[r2SCAN meta-GGA] Ti15TcS32 (space group Cm): shear modulus = 33 GPa, Young's modulus = 80 GPa
[r²SCAN+rVV10] C₈H₆EuNO₈ (space group P1̄): shear modulus = 10.3 GPa, Young's modulus = 26.9 GPa, Poisson ratio = 0.30, density = 2.58 g/cm³, hydrostatic bulk modulus = 11.0 GPa, universal anisotropy index = 9.8
[r²SCAN+rVV10] Zr₂TiS₆ (space group C2/m): shear modulus = 26.3 GPa, Young's modulus = 64.4 GPa, Poisson ratio = 0.22, density = 3.59 g/cm³, hydrostatic bulk modulus = 30.0 GPa, universal anisotropy index = 5.1
[r²SCAN+rVV10] BaHgGeSe₄ (space group Ama2): shear modulus = 15 GPa, Young's modulus = 39 GPa
[r2SCAN meta-GGA] CoNiGe (space group Pnma): shear modulus = 73.0 GPa, Young's modulus = 193 GPa, Poisson ratio = 0.32, density = 9.17 g/cm³, hydrostatic bulk modulus = 182 GPa, universal anisotropy index = 0.14
[r²SCAN+rVV10] Sc2BiTe (space group P63/mmc): shear modulus = 39 GPa, Young's modulus = 99 GPa
[r2SCAN meta-GGA] RhIr₄Ga₅ (space group P4/mmm): shear modulus = 72.9 GPa, Young's modulus = 199 GPa, Poisson ratio = 0.36, density = 14.7 g/cm³, hydrostatic bulk modulus = 240 GPa, universal anisotropy index = 0.02
[r2SCAN meta-GGA] Fe₃Ir₅ (space group Cmmm): shear modulus = 140 GPa, Young's modulus = 360 GPa, Poisson ratio = 0.28, density = 17.3 g/cm³, hydrostatic bulk modulus = 276 GPa, universal anisotropy index = 0.59
[r2SCAN meta-GGA] Ba2B2O5 (space group P-1): shear modulus = 18.0 GPa, Young's modulus = 48.3 GPa, Poisson ratio = 0.34, density = 4.40 g/cm³, hydrostatic bulk modulus = 36.6 GPa, universal anisotropy index = 5.9
[r²SCAN+U+rVV10] Mn₂TiSi₄O₁₂ (space group P1̄): shear modulus = 34 GPa, Young's modulus = 89 GPa
[r²SCAN+U] Ba16Co15VO48 (space group P-1): shear modulus = 25 GPa, Young's modulus = 68 GPa
[r2SCAN meta-GGA] Sr₂PdSn₆ (space group P3̄m1): shear modulus = 21.0 GPa, Young's modulus = 55.2 GPa, Poisson ratio = 0.32, density = 6.80 g/cm³, hydrostatic bulk modulus = 49.7 GPa, universal anisotropy index = 0.23